First-principles data

At the r2SCAN level, Ta4VW5 (space group P4/mmm, #123) shows a conventional cell volume (Z = 1) of 163.3 Å³.